Calculated properties

orthorhombic SnCaZn₂Hf₄O₁₂ in Immm, orthorhombic by SevenNet-l3i5 (machine-learned potential) -> cell volume (Z = 2) 501.9 Å³, volume per atom 12.55 Å³
PdAg2Se in Cmcm by DFT (PBEsol) -> unit cell volume (Z = 4) 281.3 Å³
orthorhombic CoAsTe in Pmn2₁, orthorhombic by r²SCAN-L -> volume of the conventional unit cell 112.0 Å³, number of formula units Z 2
orthorhombic NaB₆C in Amm2, orthorhombic by MACE-MPA-0 (machine-learned potential) -> unit cell volume (Z = 4) 257.4 Å³, volume per atom 8.045 Å³
rhombohedral InTaF₆ in R3̄, rhombohedral by DFT-LDA -> conventional cell volume (hexagonal axes) 563.8 Å³, number of atoms in the cell 24, volume per atom 23.49 Å³
tetragonal AgAlSnS₄ in I4̄, tetragonal by r²SCAN+rVV10 -> volume of the conventional unit cell (14 atoms) 326.8 Å³, volume per atom 23.34 Å³
orthorhombic In₂Te in Immm, orthorhombic by DFT (PBEsol) -> unit cell volume 198.8 Å³, number of formula units Z 2
rhombohedral GaGeBi in R3̄m, rhombohedral by DFT (PBEsol) -> cell volume (hexagonal axes, 18 atoms) 516.8 Å³
orthorhombic Er₃Pt₂Ga₉ in Immm, orthorhombic by r2SCAN meta-GGA -> volume of the unit cell 502.0 Å³, number of atoms in the cell 28
Pr2Co3RuSi4 in P-4m2 by r2SCAN meta-GGA -> unit cell volume 161.5 Å³, number of formula units Z 1
hexagonal AuAg₄In₃ in P6̄m2, hexagonal by DFT (PBEsol) -> unit-cell volume 156.8 Å³, number of formula units Z 1, volume per atom 19.61 Å³
rhombohedral RaUO₄ in R3̄m, rhombohedral by r²SCAN+rVV10 -> volume of the conventional unit cell (hexagonal axes) 277.6 Å³, number of atoms in the cell 18
hexagonal WN₂ (tungsten dinitride) in P6₄22, hexagonal by r2SCAN meta-GGA -> cell volume 186.7 Å³, number of atoms in the cell 9, volume per atom 20.74 Å³
hexagonal SiGe in P6₃/mmc, hexagonal by DFT-LDA -> unit cell volume (4 atoms) 68.97 Å³
Na2EuCP2 in P21/c by PBE+U -> unit cell volume (24 atoms) 574.6 Å³, volume per atom 23.94 Å³
Co2NiAgAl4 in Pmm2 by DFT (PBEsol) -> conventional cell volume 100.1 Å³, number of formula units Z 1
cubic GdPd₃ in Pm3̄m, cubic by optB86b-vdW -> unit cell volume (Z = 1) 69.20 Å³
cubic Au₄In₇Sn in P4̄3m, cubic by DFT (PBEsol) -> cell volume 280.9 Å³, number of formula units Z 1, volume per atom 23.41 Å³
tetragonal Ga₅PAs₄ in I4̄m2, tetragonal by PET-MAD-S 1.6 (machine-learned potential) -> cell volume 445.6 Å³, number of formula units Z 2
zincblende silicon carbide by DFT (PBE) -> cell volume V (8 atoms) 83.94 Å³
Pb6SnS7 in R-3m by PET-MAD-S 1.6 (machine-learned potential) -> cell volume (hexagonal axes, Z = 3) 1113 Å³, volume per atom 26.51 Å³
BaSrAg4 in Immm by SG4 -> cell volume V (12 atoms) 324.4 Å³
Ba3In2O3Se3 in Imm2 by DFT (PBEsol) -> unit cell volume (Z = 2) 545.4 Å³
tetragonal Al₂GeS in I4̄2d, tetragonal by r²SCAN+rVV10 -> cell volume 346.6 Å³, number of atoms in the cell 16